Computed values

At the rVV10 level, tetragonal copper indium tin antimonide (Cu2In2SnSb) [P-4m2, no. 115] shows a unit cell volume of 140.3 Å³ and a number of atoms in the cell of 6. At the PBEsol level, monoclinic sodium lithium yttrium sulfide (NaLi2Y3S6) [C2/m, no. 12] shows a unit cell volume of 491.9 Å³ and a number of formula units Z of 2.